Simulation summary

ZrMoGeS₆ (P3m1) / PBEsol+DMFT / largest lasting moment of a d shell in the paramagnet 0.255 μB / largest instantaneous moment of a d shell 1.857 μB / mass enhancement of the quasiparticles 1.248
Ca2Ir2Ga3 (C2/m) / DFT (r2SCAN) / states at the Fermi level 0.39 per eV per atom
Li₂RaMg(PO₄)₂ (P3̄) / DFT (r2SCAN) / nearest neighbours (P–O) 1.52 Å / nearest neighbours (Li–O) 1.91 Å / nearest neighbours (Mg–O) 2.08 Å / nearest neighbours (Ra–O) 2.95 Å
BaSrCa₂Te₄ (P2/m) / r2SCAN+rVV10 and r2SCAN / hole Frohlich coupling 1.44 / hole polaron binding 33 meV / hole polaron mass 0.59 m_e / mean longitudinal polar phonon 23 meV
AgCuSb (P4/nmm) / DFT (r2SCAN) / lattice constant a 4.203 Å / lattice constant c 6.381 Å / density 8.638 g/cm³ / mean distance to the nearest neighbour 2.742 Å / mean distance from Cu to its 12 nearest neighbours 2.819 Å
Zr5Rh4Pd (P4/mmm) / DFT (r2SCAN) / plasma frequency 5.62 eV / rms Fermi velocity 5.12 ×10⁵ m/s / resistivity times mean free path 8.26 ×10⁻¹⁶ Ω m² / lowest plasma frequency 3.79 eV / highest plasma frequency 6.34 eV / resistivity times mean free path along best axis 6.57 ×10⁻¹⁶ Ω m²
amorphous Al48Ta28Si24 oxide / a learned potential / density 4.102 g/cm³ / number density 71.098 atoms/nm³ / mean coordination of the cations 4.518
Y₃BiO₇ (P1̄), neutral missing yttrium atom, site 2i at 0.27 0.48 0.39, Y-rich / DFT (r2SCAN) / unrelaxed formation energy 15.73 eV / change of net moment 1 μB
Ba₂SnBiP (P2₁/m) / r2SCAN+rVV10 / shear modulus 6.5 GPa / Young's modulus 18.0 GPa / Poisson ratio 0.39 / density 5.52 g/cm³ / hydrostatic bulk modulus 27.6 GPa / universal anisotropy index 4.8
In₅AlAs₆ (P3m1) / PET-MAD-S 1.6+D3(BJ) (machine-learned potential) (remark: without LO-TO splitting) / highest zone-center phonon 369 cm⁻¹
La₃NiRh₂Sn₃ (P6̄2m) / DFT (r2SCAN) / nearest neighbours (Ni–Sn) 2.75 Å / nearest neighbours (Rh–Sn) 2.93 Å / nearest neighbours (La–Rh) 3.07 Å
La3Pd2Pt2Ge4 (Immm) / DFT (r2SCAN) / field gradient Vzz (Pd) 2.50 ×10²¹ V/m² / quadrupole coupling size (Pd) 39.9 MHz / highest NQR line (Pd) 11.9 MHz